First-principles data

Within r²SCAN, Pt2CuZn in Cmmm is found to have a volume of 13.8 A^3/atom.

Within r²SCAN, Sr3MoO6 in P2_1/c (remark: has imaginary modes) is found to have a minimum phonon frequency (negative if imaginary) of -19 cm^-1 and an ω_max of 768 cm^-1.